Calculated properties

When tetragonal CuGaSe<sub>2</sub> (110) with a cubic Si (110) overlayer is calculated with r2SCAN+rVV10 with HSE06 band edges (remark: this method missed its lab check), the CBO (film − the substrate) is -0.06 eV.
We ran r2SCAN+rVV10 with HSE06 band edges on tetragonal CuGaS<sub>2</sub> (110) with a tetragonal CuAlS<sub>2</sub> (110) overlayer (remark: this method missed its lab check) and found that its CBO (film − the substrate) is 0.65 eV.